[DFT-LDA] Ge₄TeSe₃ in #160: unit cell volume (hexagonal axes) = 545.8 Å³, number of formula units Z = 3
[GGA-PBEsol] BaCd2P2 in P-3m1: unit cell volume (5 atoms) = 124.8 Å³
[GGA-PBE] rubidium tetrachloromanganate(II) (Rb₂MnCl₄) in #139: unit cell volume = 422.7 Å³, number of atoms in the cell = 14
[r²SCAN] Ba₂LaCu₂CoO₇ in #46: unit cell volume (52 atoms) = 750.9 Å³
[revTPSS] Co₃Si in #225: unit cell volume = 166.7 Å³, number of atoms in the cell = 16, volume per atom = 10.42 Å³
[PET-MAD-S 1.6 (machine-learned potential)] Sc₃Ga₂N₅ in #139: unit cell volume = 213.4 Å³, number of formula units Z = 2
[r²SCAN] V₆AuGa in #12: unit cell volume (16 atoms) = 224.3 Å³
[rev-vdW-DF2] WMoSe4 in P-3m1: unit cell volume = 246.7 Å³, number of atoms in the cell = 12
[r²SCAN] Ca₂(NO₃)(OH)₃ in #189: unit cell volume = 115.7 Å³, number of atoms in the cell = 12, volume per atom = 9.640 Å³
[DFT-LDA] ScAl₄As₅ in #82: unit cell volume = 468.2 Å³, number of atoms in the cell = 20, volume per atom = 23.41 Å³
[optB88-vdW] alpha-diantimony tetroxide: unit cell volume (24 atoms) = 321.1 Å³, volume per atom = 13.38 Å³
[SCAN+rVV10] CuNbF₆ in #225: unit cell volume (32 atoms) = 524.9 Å³, volume per atom = 16.40 Å³